We ran r2SCAN on Ca2LaGaS5 [P21/m] and found that its net spin moment is 0.00 μ_B/atom.
When HfZrN2 [P4/mmm] is calculated with PBEsol, the net spin moment is 0.00 μ_B/atom.